DFT results

DFT-r2SCAN run on β-magnesium pyrovanadate, +3% biaxial strain in the (001) plane, other dimensions held (remark: doubtful) finished: hole mass (harmonic mean over directions) = 3.405 m_e
r2SCAN+D3(BJ) run on orthorhombic nitrogen in Cmcm, at 1.5 GPa (remark: doubtful) finished: hole mass (harmonic mean over directions) = 4.038 m_e
DFT-r2SCAN run on monoclinic AgMgInTe3 in Cm (remark: doubtful) finished: hole mass (harmonic mean over directions) = 0.627 m_e
SCAN+rVV10 run on monoclinic PbMg5Se6 in C2/m finished: hole mass (harmonic mean over directions) = 0.634 m_e
r2SCAN+D3(BJ) run on monoclinic LuClBr2 in C2/m finished: hole mass (harmonic mean over directions) = 1.316 m_e, shear modulus (Hill average) = 6.17 GPa, Young's modulus (Hill average) = 15.88 GPa, Poisson's ratio (Hill average) = 0.288
DFT-r2SCAN run on BaSr2AlO4F in I4/mcm finished: hole mass (harmonic mean over directions) = 1.925 m_e
DFT-PBEsol run on SrTiPb2O6 in P4mm (remark: doubtful) finished: hole mass (harmonic mean over directions) = 1.500 m_e
r2SCAN-L run on rhombohedral ZrTeHI in R3m, 2D form, 1 layer finished: hole mass (harmonic mean over directions) = 0.709 m_e